Calculated properties

MgZn3O4 [P3m1, trigonal]
functional: DFT-r2SCAN
cell volume: 94.50 Å³
number of formula units Z: 1

LiCaPb2 [F-43m, cubic]
functional: DFT-PBE
unit-cell volume (16 atoms): 470.3 Å³

ScTiO [P4/nmm, tetragonal]
functional: DFT-PBEsol
unit-cell volume: 77.71 Å³
number of formula units Z: 2

double perovskite La2FeCoO6 [R-3, rhombohedral]
functional: DFT-r2SCAN
cell volume V (hexagonal axes, 30 atoms): 344.3 Å³

TcP [P-6m2, hexagonal]
functional: DFT-PBEsol
conventional cell volume: 27.50 Å³
number of formula units Z: 1

TaVSe5 [Pmma, orthorhombic]
functional: DFT (LDA)
unit cell volume (Z = 2): 326.2 Å³

indium oxychloride [Pmmn, orthorhombic]
functional: rev-vdW-DF2
cell volume V (Z = 2): 119.0 Å³

Cs5NiO2(O2)2 [P-1, triclinic]
functional: r2SCAN+U
cell volume V: 599.0 Å³
number of formula units Z: 2
volume per atom: 24.96 Å³

kappa-gallium oxide
functional: DFT-PBEsol
cell volume V: 408.4 Å³
number of formula units Z: 8
volume per atom: 10.21 Å³

NaSm3Ti2Sb2O14 [C2/m, monoclinic]
functional: DFT-r2SCAN
unit cell volume: 547.4 Å³
number of atoms in the cell: 44

Rh2GaAl [P4/mmm, tetragonal]
functional: DFT-r2SCAN
unit-cell volume: 53.40 Å³
number of formula units Z: 1

Cs4I3Cl [P4/mmm, tetragonal]
functional: r2SCAN+rVV10
unit-cell volume: 695.4 Å³
number of atoms in the cell: 16

lutetium tantalate [P-4m2, tetragonal]
functional: DFT-PBE
conventional cell volume: 67.67 Å³
number of atoms in the cell: 6

BaHfSe3 [Pnma, orthorhombic]
functional: r2SCAN+rVV10
unit cell volume: 552.4 Å³
number of atoms in the cell: 20
volume per atom: 27.62 Å³

CaEuNBr [R3m, rhombohedral]
functional: DFT-r2SCAN
conventional cell volume (hexagonal axes): 257.9 Å³
number of atoms in the cell: 12

InGa2AlSb4 [P-42m, tetragonal]
functional: SOGGA11
conventional cell volume (8 atoms): 245.4 Å³
volume per atom: 30.67 Å³